Computed values

| Crystal | Symmetry | Theory | Remark | Result |
|---|---|---|---|---|
| MgPdZn₂ | Pmmn, orthorhombic | r2SCAN | metallic, and in good metals electrons carry most of the heat | bulk over shear modulus 3.55; longitudinal sound speed 4.37 km/s; transverse sound speed 1.98 km/s; mean sound speed 2.23 km/s; Debye temperature 269 K; minimum lattice thermal conductivity 0.76 W/(m K) |
| Cr₃Al₂B₂ | Cmmm, orthorhombic | r2SCAN | metallic, and in good metals electrons carry most of the heat | bulk over shear modulus 1.19; longitudinal sound speed 8.16 km/s; transverse sound speed 5.14 km/s; mean sound speed 5.65 km/s; Debye temperature 761 K; minimum lattice thermal conductivity 2.1 W/(m K) |
| CaNi₃Ge₂ | P6₃/mmc, hexagonal | r2SCAN | metallic, and in good metals electrons carry most of the heat | bulk over shear modulus 2.50; longitudinal sound speed 4.99 km/s; transverse sound speed 2.55 km/s; mean sound speed 2.86 km/s; Debye temperature 341 K; minimum lattice thermal conductivity 0.90 W/(m K) |
| Cs₄NaHg₃F₁₂ | Im3̄m, cubic | r2SCAN | metallic, and in good metals electrons carry most of the heat | bulk over shear modulus 2.59; longitudinal sound speed 3.36 km/s; transverse sound speed 1.69 km/s; mean sound speed 1.90 km/s; Debye temperature 213 K; minimum lattice thermal conductivity 0.53 W/(m K) |
| NdCl₃·6H₂O | P2/c, monoclinic | r²SCAN+rVV10 | - | bulk over shear modulus 2.55; longitudinal sound speed 4.06 km/s; transverse sound speed 2.06 km/s; mean sound speed 2.31 km/s; Debye temperature 307 K; minimum lattice thermal conductivity 0.91 W/(m K) |
| Rb₄NaHg₃F₁₂ | Im3̄m, cubic | r2SCAN | metallic, and in good metals electrons carry most of the heat | bulk over shear modulus 3.03; longitudinal sound speed 3.52 km/s; transverse sound speed 1.69 km/s; mean sound speed 1.90 km/s; Debye temperature 216 K; minimum lattice thermal conductivity 0.56 W/(m K) |
| Co₂Ta₉S₆ | P6̄2m, hexagonal | r2SCAN | metallic, and in good metals electrons carry most of the heat | bulk over shear modulus 2.17; longitudinal sound speed 4.57 km/s; transverse sound speed 2.44 km/s; mean sound speed 2.73 km/s; Debye temperature 311 K; minimum lattice thermal conductivity 0.77 W/(m K) |
| Sr₂Cu₂Si | C2/c, monoclinic | r2SCAN | metallic, and in good metals electrons carry most of the heat | bulk over shear modulus 1.90; longitudinal sound speed 3.92 km/s; transverse sound speed 2.18 km/s; mean sound speed 2.43 km/s; Debye temperature 255 K; minimum lattice thermal conductivity 0.57 W/(m K) |
| Zr₂TiNi₂Pd₂As₄ | Pm, monoclinic | r2SCAN | metallic, and in good metals electrons carry most of the heat | bulk over shear modulus 2.22; longitudinal sound speed 5.36 km/s; transverse sound speed 2.84 km/s; mean sound speed 3.17 km/s; Debye temperature 371 K; minimum lattice thermal conductivity 0.95 W/(m K) |
| Ba2PdPt2 | Immm | r2SCAN | metallic, and in good metals electrons carry most of the heat | bulk over shear modulus 3.00; longitudinal sound speed 3.24 km/s; transverse sound speed 1.56 km/s; mean sound speed 1.75 km/s; Debye temperature 178 K; minimum lattice thermal conductivity 0.41 W/(m K) |
| WCo₇ | Fm3̄m, cubic | r2SCAN | metallic, and in good metals electrons carry most of the heat | bulk over shear modulus 2.69; transverse sound speed 2.82 km/s; mean sound speed 3.16 km/s; Debye temperature 421 K; minimum lattice thermal conductivity 1.3 W/(m K) |
| C₁₄H₁₆N₈O₄Pt | P1̄, triclinic | r²SCAN+rVV10 | - | bulk over shear modulus 2.46; longitudinal sound speed 3.06 km/s; transverse sound speed 1.57 km/s; mean sound speed 1.76 km/s; Debye temperature 244 K; minimum lattice thermal conductivity 0.75 W/(m K) |
| RhZn3 | I4/mmm | r2SCAN | metallic, and in good metals electrons carry most of the heat | bulk over shear modulus 2.60; longitudinal sound speed 4.97 km/s; transverse sound speed 2.51 km/s; mean sound speed 2.81 km/s; Debye temperature 352 K; minimum lattice thermal conductivity 0.98 W/(m K) |
| KFe₂S₃ | Cmcm, orthorhombic | r2SCAN | - | bulk over shear modulus 1.82; longitudinal sound speed 3.47 km/s; transverse sound speed 1.95 km/s; mean sound speed 2.17 km/s; Debye temperature 227 K; minimum lattice thermal conductivity 0.51 W/(m K) |
| Rb6Sn5I6F10 | C2/m | r²SCAN+rVV10 | - | bulk over shear modulus 2.60; longitudinal sound speed 2.52 km/s; transverse sound speed 1.27 km/s; mean sound speed 1.43 km/s; Debye temperature 139 K; minimum lattice thermal conductivity 0.30 W/(m K) |
| HfZr₆Al | P4/mmm, tetragonal | r2SCAN | metallic, and in good metals electrons carry most of the heat | bulk over shear modulus 2.35; longitudinal sound speed 4.59 km/s; transverse sound speed 2.39 km/s; mean sound speed 2.68 km/s; Debye temperature 284 K; minimum lattice thermal conductivity 0.66 W/(m K) |